DFT results

monoclinic WNi8Pt3 in Pm; r²SCAN; free-carrier plasma frequency 4.07 eV; Fermi velocity v_F (rms) 3.02 ×10⁵ m/s; ρλ 10.7 ×10⁻¹⁶ Ω m²; ω_p,min 2.59 eV; largest principal plasma frequency 5.38 eV; ρλ product along the best axis 6.19 ×10⁻¹⁶ Ω m²
rhombohedral Sr4Au2Zn in R-3m; r²SCAN; average Bader volume of Sr 24.7 Å^3; average Bader volume of Au 51.8 Å^3; average Bader volume of Zn 33.2 Å^3
beta-manganese monoboride, +1.5% (010) biaxial strain; LDA (VWN); electronic DOS in a window of about ±0.2 eV centered on the Fermi energy 0.680 states/eV per atom; spin polarization P close to the Fermi level 40.16 %; maximum atom-resolved spin moment 1.860 μB
monoclinic C4H4CdN6S4 in C2/c; r2SCAN+rVV10 shifted to the HSE06 gap; refractive index at 589 nm for light polarized at 33° to a 1.77; refractive index at 589 nm at 36° to the c axis 2.10; refractive index n along [010] at λ = 589 nm 2.33
rhombohedral potassium niobium oxide, niobium-site zinc, substituted fraction x = 1/7; PBEsol+U; total magnetic moment per cell 0.999 μB; maximum atom-resolved spin moment 0.057 μB
tetragonal La4Cu3Sb8 in I-42m; r2SCAN+rVV10; unscreened plasma energy of the conduction electrons 4.52 eV; unscreened plasma energy (minimum over polarisation directions) 1.50 eV; lowest plasmon energy 14.34 eV; fraction of incident sunlight absorbed by an opaque specimen 47 %; visible transmittance T_vis at a film thickness of 10 nm 33 %; spectral extent of optical hyperbolicity 0.38 eV
orthorhombic AgCuIn2Bi2 in F222, (110) surface, thickness t = 7.2 Å; BEEF-vdW (remark: doubtful); electronic DOS in a window of about ±0.2 eV centered on the Fermi energy 0.479 states/eV per atom
rhombohedral Zr2Ir3Si in R-3m; r²SCAN; density of states at the Fermi energy including spin-orbit interaction 0.50 per eV per atom; E_coh (SOC) 6.82 eV per atom
a-TiO2-HfO2 (molar ratio 92:8); r2SCAN+rVV10 (remark: a learned potential made the glass); dens. 4.391 g/cc; Young's modulus (Y) 118.553 GPa; average cation CN 5.760; average nearest-neighbor bond length 1.958 Å; formation energy relative to the pure elements -3.317 eV per atom
monoclinic FrPN2 in C2/c; r2SCAN shifted to the HSE06 gap; refractive index n along [010] at λ = 589 nm 1.83; n(589 nm) for E ⊥ bc 1.84; real part of the refractive index for E ∥ c at 589 nm 1.92
rhombohedral In3TeSe3 in R-3, (10-14) surface, terminated by Se over In; r2SCAN+rVV10; E_vac − E_F 5.09 eV
hexagonal Sc3Zn4Ge2 in P-62m; r²SCAN; C_abs/V of a small sphere in water (400–700 nm) 11 μm²/μm³; C_abs/V of a small sphere in water (700–1350 nm) 3.9 μm²/μm³
tetragonal MgRh5Al4 in P4/mmm; r²SCAN; imaginary part of the dielectric constant due to interband transitions at 0.5 eV 38; imaginary part of the dielectric constant due to interband transitions at 0.75 eV 21; imaginary part of the dielectric constant due to interband transitions at 1 eV 23; imaginary part of the dielectric constant due to interband transitions at 1.25 eV 24; imaginary part of the dielectric constant due to interband transitions at 1.5 eV 22; imaginary part of the dielectric constant due to interband transitions at 2 eV 18
triclinic LiFe2I2Br6 in P-1; r2SCAN+U+rVV10; electron effective mass for density of states calculations 4.4 mₑ; CB effective density of states at 300 K 2.3e+20 per cm³; energy of the next same-spin conduction band above the lowest conduction band 0.93 eV; hole mass 4.0 mₑ; m_h* (DOS) 4.6 mₑ; N_V (300 K) 2.4e+20 per cm³
orthorhombic BaCa2PdO5 in Immm; r²SCAN (remark: has imaginary modes); phonon ω_min (imaginary modes negative) -317 cm-1
hexagonal Ta2V3Ir in P63/mmc; r²SCAN; electric field gradient (EFG) V_zz at vanadium nuclei -2.61 ×10²¹ V/m²; electric field gradient asymmetry η at the vanadium nucleus 0.85
tetragonal Ti5Al11 in P4mm; r²SCAN; electronic DOS at the Fermi energy 0.39 per eV per atom
tetragonal CdIn2SiAs4 in I-42m; r²SCAN; single-axis r.m.s. amplitude of vibration of Si at 0 K 4.9 pm; single-axis r.m.s. amplitude of vibration of Si at 300 K 9.1 pm; single-axis r.m.s. amplitude of vibration of As at 0 K 4.2 pm; single-axis r.m.s. amplitude of vibration of As at 300 K 9.8 pm; single-axis r.m.s. amplitude of vibration of Cd at 0 K 4.6 pm; single-axis r.m.s. amplitude of vibration of Cd at 300 K 12.4 pm
Ti4Ta2Al3C3 in C2/c; r²SCAN; elastic constant C44 139 GPa; elastic constant C55 139 GPa; elastic constant C66 135 GPa; elastic constant C15 0.5 GPa; elastic constant C25 0.0 GPa; elastic constant C35 -0.1 GPa
T2-MgAl2C2 in P-3m1, at 300 K; r²SCAN; phononic part of the thermal conductivity 19 W/mK; phonon thermal conductivity of the isotopically pure crystal 20 W/mK; lattice thermal conductivity of a polycrystal with 100 nm grains 13 W/mK; phonon thermal diffusivity D_ph 7.7 mm²/s; ρc_v 2.53 MJ/(m³ K); mode-heat-capacity-weighted average anharmonic linewidth as a percentage of frequency 1.5
monoclinic Ca5Sb2 in C2/c; r2SCAN+rVV10; 5s-projected electron count per Sb site in the occupied bands 1.8; mean energy of the filled antimony 5s states measured from the Fermi level -9.66 eV; 5p-projected electron count per Sb site in the occupied bands 4.9; mean energy of the filled antimony 5p states measured from the Fermi level -2.84 eV
hexagonal Hf2SbAs in P63/mmc, temperature: 1800; PET-MAD; spread in axial thermal expansivity (largest minus smallest) from 300 to 1800 K, by molecular dynamics with a foundation-model potential 3.4 ×10⁻⁶ K⁻¹
orthorhombic Mn2CrNpO8 in Cmm2; r2SCAN+U shifted to the HSE06 gap; calculated absorption onset relative to the band gap 0.06 eV; photon energy hν at the 10 per micron onset of direct absorption 2.00 eV; direct contribution to the absorption coefficient at 589 nm 9.0 per μm; theoretical maximum power conversion efficiency of a 0.5 μm thick solar cell from direct absorption 21.9 %
monoclinic MnTiO4 in P21/c, (10-1) surface, terminated by 2 O over MnTi; r2SCAN+U; magnetization integrated within the sphere around each topmost Mn atom 2.47 μB